DFT results

ZnLi6O4 (P42/nmc, #137)
functional: hybrid DFT (HSE06)
calculated band gap Eg: 5.50 eV

Pt2Ni3Ge4 (P3m1)
functional: DFT-PBEsol
lowest q = 0 optical phonon frequency ν_opt (minus sign if imaginary): 46.77 cm-1